Formula  Space group  Case  Theory  Remark  Result  measured
In2SnO5  Pnma  -  r²SCAN  -  single-axis rms displacement u_rms (In, 298 K) 0.075 Å; single-axis rms displacement u_rms (Sn, 298 K) 0.060 Å; single-axis rms displacement u_rms (O, 298 K) 0.093 Å  -
SrCa2F7  Cm  -  r²SCAN  -  Curie temp. 2.3 K; magnetic transition temperature (MFA) 5.3 K; paramagnetic Curie temperature θ_p 5.3 K; magnon bandwidth 5.5 meV  -
rhombohedral Sb2Te3 (0001)/hexagonal MoTe2 (0001) heterojunction  -  -  r2SCAN+rVV10 with HSE06 band edges  -  E_v(Sb2Te3) - E_v(MoTe2) 0.506 eV; E_c(Sb2Te3) - E_c(MoTe2) -0.491 eV  -
chalcopyrite CuAlTe2 (001)/orthorhombic PbZrO3 (001) heterojunction  -  -  r2SCAN+rVV10 with HSE06 band edges  -  E_v(CuAlTe2) - E_v(PbZrO3) 0.02 eV; E_c(CuAlTe2) - E_c(PbZrO3) -1.40 eV  -
Ta3P6TeO24  R3  -  r²SCAN  without LO-TO splitting  highest optical phonon frequency at Γ 1205 cm^-1  -
NbPd2Au2  C2/m  -  r²SCAN  -  reflectance at a wavelength of 450 nm 59 %; reflectance at a wavelength of 550 nm 54 %; reflectance at a wavelength of 633 nm 56 %; reflectance at a wavelength of 650 nm 57 %  -
TiV5(100) surface  Cmmm  4.3 Å film  r²SCAN  -  theoretical energy gap 0.00 eV  -
SrGaZr2N4  Cmcm  -  r²SCAN  -  average volume of strontium atoms by Bader partitioning 16.0 Å^3; average volume of gallium atoms by Bader partitioning 8.7 Å^3; average volume of zirconium atoms by Bader partitioning 11.7 Å^3; average volume of nitrogen atoms by Bader partitioning 14.5 Å^3  -
K3CrS4  Fmm2  -  r2SCAN+rVV10  elastically unstable  C44 -1.6 GPa; C55 12.6 GPa; C66 17.0 GPa  -
B2 PrMg (100)/rock-salt TbAs (100) interface  -  -  r2SCAN+rVV10  -  interfacial work of separation 1.45 J m⁻²; minimum distance across the interface d_min 2.96 Å; contact potential difference -1.39 eV  -
Be4Se3O  P-43m  -  SevenNet-0 (machine-learned potential)  -  minimum optical phonon frequency ω_min at the Γ point (imaginary modes negative) 61.43 cm^-1  -
AlCrSnO6  P4_2nm  -  r2SCAN+U  -  single-axis rms displacement u_rms (Al, 0 K) 0.044 Å; single-axis rms displacement u_rms (Cr, 0 K) 0.036 Å; single-axis rms displacement u_rms (Sn, 0 K) 0.031 Å; single-axis rms displacement u_rms (O, 0 K) 0.052 Å  -
SrMg2Cu4  I4/mcm  -  r²SCAN  -  average volume of strontium atoms by Bader partitioning 20.9 Å^3; average volume of magnesium atoms by Bader partitioning 7.7 Å^3; average volume of copper atoms by Bader partitioning 23.2 Å^3  -
CuPd (110)/Al2O3 (11−20) (corundum type) stack  -  -  r2SCAN+rVV10  this method failed a lab check: a work of adhesion's change between two substrates  interfacial work of separation 1.23 J m⁻²; W_ad (capped at 2γ_metal) 1.23 J m⁻²; Young contact angle θ_Y 112 °  -
Al5C3N  P6_3/mmc  free holes  r2SCAN+SOC  -  absolute Seebeck coefficient S(T = 900 K) at doping level N = 1e+18 cm⁻³ 786 μV/K; absolute Seebeck coefficient S(T = 900 K) at doping level N = 1e+19 cm⁻³ 588 μV/K; absolute Seebeck coefficient S(T = 900 K) at doping level N = 1e+20 cm⁻³ 391 μV/K; absolute Seebeck coefficient S(T = 900 K) at doping level N = 1e+21 cm⁻³ 201 μV/K  -
rhombohedral arsenic  -  -  vdW-DF3-opt2  -  bulk elastic modulus 48 GPa  bulk modulus 59 GPa
SrCuBi2  P4/nmm  -  r2SCAN+rVV10  -  atomic volume 27.6 Å³ per atom  -
trigonal TiSe2 (0001)/tetragonal NbP (101) interface  -  -  r2SCAN+rVV10  -  interfacial work of separation 0.93 J m⁻²; minimum distance across the interface d_min 2.59 Å; contact potential difference 1.06 eV  -
SrSnWO6  P-31c  -  r²SCAN  -  electron Fröhlich parameter α_e 3.28; electron polaron stabilization energy 201 meV; hole polaron coupling constant (Froehlich alpha) 6.99; effective longitudinal optical phonon frequency 62 meV  -
ordered Na0.5Li0.5CeS2  Imma  -  r²SCAN  -  absolute value of the nuclear quadrupole coupling constant of lithium 0.0053 MHz; Li NQR frequency ν_NQR (highest line) 0.0027 MHz  -
ordered Sn0.8Ge0.2Te0.8Se0.2  R3m  -  HSE06+SOC  -  intrinsic σ/τ along the a axis at 300 K 0.078 ×10¹⁸ per Ω m s; intrinsic σ/τ along the a axis at 600 K 0.94 ×10¹⁸ per Ω m s; intrinsic σ/τ along the a axis at 900 K 3.0 ×10¹⁸ per Ω m s  -
La6P2NSe3  C2/m  -  r2SCAN+rVV10  -  occupation n_5d per La atom 1.8; occupied La 5d band center relative to the Fermi level -2.87 eV; occupation n_4f per La atom 0.2; occupied La 4f band center relative to the Fermi level -2.43 eV; occupation n_3p per P atom 3.7; occupied P 3p band center relative to the Fermi level -2.63 eV  -
LuNi2Ge2  I4/mmm  -  r²SCAN  -  temperature coefficient of resistance (TCR) at 300 K 0.35 % per K; ρ(77 K) 4.3 μΩ-cm; ρ_wire (8 nm, 300 K, best of three axes) 23 μΩ-cm; current-weighted electron mean free path at 300 K 5.5 nm; transport relaxation time τ_tr (Drude model, 300 K) 8.4 fs; electronic heat conductivity λ_e at 300 K by the Wiedemann–Franz–Lorenz law 32 W/m-K  -
Pd8AuSb2  C2/m  -  r²SCAN  -  Im ε_inter at ħω = 3 eV 11; Im ε_inter at ħω = 5 eV 5.7  -